Simulation summary

tetragonal strontium perrhenate in P4/nbm was studied in r²SCAN, where its cell volume per atom equals 21.1 Å^3/atom.
Within MACE-MPA-0 (machine-learned potential), L12 Ni3Ge in Pm-3m (+2.4% uniaxial strain along [111]) is found to have an E<sub>strain</sub> of 5.239 meV atom⁻¹ and a tension-positive uniaxial stress of 6.038 GPa.